We ran r²SCAN+rVV10 on C₂H₆N₄O₄PRb(010) (space group Fdd2) (top layer H (out of NH), then NH (out of NH₂), CO, O, H (out of NH₂), NH, RbP, N (out of NH) and NH₂, from the bulk band edges) and found that its VBM depth below vacuum is 5.9 eV.
When SrSbAsO₆(11-20) (space group P312) (10.2 Å thin film) is calculated with SCAN+rVV10 (remark: doubtful: it includes the strain energy of another functional's geometry), the surface energy is 1.3 J m-2.
We ran r²SCAN on Pd₇Y (space group Fm-3m) and found that its unscreened Drude plasma frequency ħω_p is 4.57 eV, its position of the lowest plasmon resonance is 8.82 eV, its −ε′/ε″ (633 nm) is 0.44, its solar absorptance of an opaque sample is 35 %, its visible light transmittance of a 10 nm film is 31 % and its average imaginary part of the interband relative permittivity (800–2500 nm) is 48.
We ran HSE on interstitial Co in amorphous Al2O3 (remark: this method missed its lab check; a learned potential made the glass; only 2 of 6 sites gave a value) and found that its SD of vertical charge transition level from E_VBM across defect sites (q: +2 → +3) is 0.07 eV.
We ran r²SCAN+rVV10 on ZrMgSe₃ (space group P2₁/m) and found that its rms displacement u_rms of Mg along [100] at T = 298 K is 0.114 Å, its b-axis RMS displacement of Mg at 298 K is 0.120 Å, its √⟨u_c²⟩ of Mg at 298 K is 0.120 Å, its rms displacement u_rms of Zr along [100] at T = 298 K is 0.110 Å, its b-axis RMS displacement of Zr at 298 K is 0.092 Å and its √⟨u_c²⟩ of Zr at 298 K is 0.100 Å.
We ran DFT-LDA on Al₃Ag₂La (space group P6/mmm) (lattice parameters set to LaPd₂Al₃ values) and found that its average DOS within approximately ±0.2 eV of the Fermi level is 0.274 states/eV per atom.
We ran r²SCAN on Ga₁₂AuPtSr₂ (space group I4/mmm) (+3% equibiaxial strain in (100)) and found that its mean atomic volume is 20 Å^3/atom.
We ran r²SCAN on Zn₅Au₅Ba₂ (space group Amm2) and found that its ρλ along the worst axis is 27.5 ×10⁻¹⁶ Ω m².
We ran r²SCAN on GaFe₄ (space group I4/m) and found that its principal component of the electric field gradient at the iron site is -2.21 ×10²¹ V/m², its quadrupole asymmetry parameter for iron is 0.88, its principal component of the electric field gradient at the gallium site is -0.45 ×10²¹ V/m², its quadrupole asymmetry parameter for gallium is 0.00, its magnitude of CQ(Ga) is 1.85 MHz and its maximum gallium nuclear quadrupole resonance (NQR) frequency is 0.923 MHz.
When Sb_{Si} in a-Zr–Si–O (16.7 at.% Zr, 16.7 at.% Si and 66.7 at.% O) (site-averaged) is calculated with HSE (remark: this method missed its lab check; a learned potential made the glass), the vertical charge transition level above the VBM, charge -1 to 0 is 0.65 eV and the vertical transition level (-1 → 0), depth below the conduction band minimum is 4.91 eV.
We ran PBEsol+SOC on AlCo₃ (space group Fm-3m) and found that its magnetic moment is 1.0 μ_B/atom.
We ran r²SCAN+U on NaCrVCl6 (space group P-31c) and found that its Curie temperature is 44 K, its T_MFA is 97 K, its ΘCW is 97 K, its energy span of the magnon dispersion is 33 meV, its magnon stiffness constant D is 21 meV Å² and its exchange stiffness coefficient is 0.24 pJ/m.
When InPd₂La₅ (space group I4/mcm) is calculated with r²SCAN, the plasma frequency is 1.97 eV, the root-mean-square Fermi velocity is 2.37 ×10⁵ m/s, the resistivity–mean free path product (ρλ) is 32.1 ×10⁻¹⁶ Ω m², the lowest Drude plasma frequency is 1.87 eV, the largest principal plasma frequency is 2.02 eV and the product of bulk resistivity and mean free path (ρ0λ) along the optimal axis is 31.1 ×10⁻¹⁶ Ω m².
When Fe₂LaP₂ (space group I4/mmm) is calculated with r²SCAN, the magnetic moment is 0.0 μ_B/atom.
We ran TASK on Al₄CdAs₄Se (space group R3m) and found that its average electron effective mass is 0.34 mₑ.
When BaMo₂P₃O₁₂ (space group Cc) is calculated with r²SCAN+U, the formation energy per atom is -2.6 eV per atom.